Calculated properties

| compound | symmetry | case | functional | energy of cleavage [J/m²] |
|---|---|---|---|---|
| Si2Te | Cmcm | sheet, 3 layers | r²SCAN+rVV10 | 0.34 |
| rhombohedral Hf$_{3}$S$_{2}$SeTe$_{3}$ | R3, No. 146 | two-dimensional crystal, 2L | r²SCAN+D3(BJ) | 0.35 |
| hexagonal TeAsCl | P6$_{3}$mc, No. 186 | two-dimensional crystal, 3L | rVV10 | 0.74 |
| rhombohedral Sb$_{2}$S$_{2}$Te | R3m, No. 160 | two-dimensional crystal, 3L | r²SCAN+D3(BJ) | 0.45 |
| monoclinic Sn$_{2}$HfS$_{4}$Se$_{2}$ | C2/m, No. 12 | two-dimensional crystal, 3L | rVV10 | 0.38 |